{"compound": "HgZnSe2", "space_group": "R3m", "method": "r²SCAN+rVV10", "bulk modulus B0 [GPa]": 59}
{"compound": "CsSb", "space_group": "P212121", "method": "r²SCAN+rVV10", "bulk modulus B0 [GPa]": 14}
{"compound": "HfTiSe2Te2", "space_group": "Pm", "method": "rVV10", "bulk modulus B0 [GPa]": 32}
{"compound": "MnIr5Ta2", "space_group": "Amm2", "method": "PET-OMat-S (machine-learned potential)", "bulk modulus B0 [GPa]": 241}